Simulation summary

Crystal & Symmetry & Method & Result \\
\hline
Al$_4$As$_3$GaN$_2$ & I$\bar{4}$m2, No. 119 & r2SCAN-L & volume of the conventional unit cell (Z = 2) 336.9 Å³; volume per atom 16.84 Å³ \\
Ca$_4$IrPt & C2/c, No. 15 & DFT (PBEsol) & volume of the conventional unit cell 622.9 Å³; number of atoms in the cell 24; volume per atom 25.95 Å³ \\
hcp Cu & P6$_3$/mmc, No. 194 & GFN1-xTB (tight binding) & volume of the conventional unit cell (2 atoms) 27.99 Å³ \\
CeTi2Si2C & P4/mmm & DFT (PBE) & volume of the conventional unit cell 98.10 Å³; number of formula units Z 1 \\
Sc3Ti2Pt3 & P63/mcm & r2SCAN meta-GGA & volume of the conventional unit cell 292.2 Å³; number of atoms in the cell 16 \\
ordered Cd$_{0.5}$Zn$_{0.5}$O & R3m, No. 160 & vdW-DF-cx+U & volume of the conventional unit cell (hexagonal axes) 160.1 Å³; number of atoms in the cell 12 \\
CaSe$_2$ & C2/c, No. 15 & vdW-DF3-opt2 & volume of the conventional unit cell 302.8 Å³; number of formula units Z 4; volume per atom 25.23 Å³ \\
BiSn$_3$Ta$_{12}$ & Pmmm, No. 47 & r2SCAN meta-GGA & volume of the conventional unit cell 298.9 Å³; number of formula units Z 1 \\
Pb2HfTiSe6 & P-1 & HSE06 hybrid DFT & volume of the conventional unit cell 281.6 Å³; number of formula units Z 1; volume per atom 28.16 Å³ \\
WC-type NNb & P$\bar{6}$m2, No. 187 & DFT-LDA & volume of the conventional unit cell 20.95 Å³; number of atoms in the cell 2 \\
AuBr$_3$I$_2$K$_2$ & P1, No. 1 & r2SCAN meta-GGA & volume of the conventional unit cell 299.0 Å³; number of formula units Z 1; volume per atom 37.37 Å³ \\
Ge$_4$NbTi$_3$Zr$_4$ & I$\bar{4}$2m, No. 121 & r2SCAN+SOC & volume of the conventional unit cell (Z = 2) 437.9 Å³ \\
In$_4$N$_5$Ti & I$\bar{4}$m2, No. 119 & r2SCAN+rVV10 & volume of the conventional unit cell 296.2 Å³; number of atoms in the cell 20 \\
NaReN2F & P4/mmm & DFT (PBEsol) & volume of the conventional unit cell 60.75 Å³; number of atoms in the cell 5 \\
ordered Pb$_3$CdS$_{1.5}$Se$_{2.5}$ & Pm, No. 6 & DFT (PBEsol) & volume of the conventional unit cell (16 atoms) 412.8 Å³ \\
CrLa$_2$ScSe$_6$ & P2$_1$/c, No. 14 & r2SCAN meta-GGA & volume of the conventional unit cell (Z = 2) 494.6 Å³ \\